According to r²SCAN+rVV10, Ru(0001) on TaSi2(11−21) (C40 structure) (remark: this method failed its lab check) has a W_sep of 5.23 J/m^2, a work of adhesion (capped at twice the metal surface energy) of 5.23 J/m^2 and a Young contact angle θY of 52 deg.